{"compound": "rhombohedral Au2Sb3", "space_group": "R-3m", "system": "(10-11) surface plane", "method": "r2SCAN+rVV10", "surface energy [J/m2]": 0.61}
{"compound": "alpha-samarium", "space_group": "R-3m", "method": "vdW-DF3-opt2", "remark": "4f moments left out", "net magnetic moment [μB/atom]": 0.00}
{"compound": "LaMg5Sb9Se9S11", "space_group": "Cm", "method": "r2SCAN meta-GGA", "density [g/cm³]": 4.20, "energy above competing phases [meV/atom]": 30, "cohesive energy [eV/atom]": 3.41}
{"compound": "Nb2Ni", "space_group": "Fmmm", "system": "on the lattice of Nb2Pd", "method": "HISS", "calculated band gap [eV]": 0.00}
{"compound": "Sc3GaAl2", "space_group": "P4/mmm", "method": "r2SCAN meta-GGA", "plasma frequency [eV]": 3.49, "rms Fermi velocity [×10⁵ m/s]": 4.84, "resistivity times mean free path [×10⁻¹⁶ Ω m²]": 21.0, "lowest plasma frequency [eV]": 3.45, "highest plasma frequency [eV]": 3.51, "resistivity times mean free path along best axis [×10⁻¹⁶ Ω m²]": 20.7}
{"compound": "hexagonal SnNb3Se6", "space_group": "P6_322", "method": "r2SCAN meta-GGA", "volume [Å³/atom]": 24.1}
{"compound": "Ti2Pd9In", "space_group": "P4/mmm", "method": "r2SCAN meta-GGA", "plasma frequency [eV]": 2.67, "rms Fermi velocity [×10⁵ m/s]": 3.78, "resistivity times mean free path [×10⁻¹⁶ Ω m²]": 29.9, "lowest plasma frequency [eV]": 2.18, "highest plasma frequency [eV]": 2.88, "resistivity times mean free path along best axis [×10⁻¹⁶ Ω m²]": 25.9}
{"compound": "Nb2CS MAX phase", "space_group": "P6_3/mmc", "method": "isotropic Eliashberg theory in r2SCAN", "superconducting temperature by isotropic Eliashberg theory in r2SCAN, with any correction for spin-orbit coupling [K]": 11.3}